Computed values

SrLa<sub>2</sub>SnO<sub>6</sub> (R3), R3 order with 62% unlike pairs / AM05 (remark: doubtful: it includes the strain energy of another functional's geometry) / energy per atom referenced to the R3-ordered phase with 71% unlike pairs -6.064 meV atom⁻¹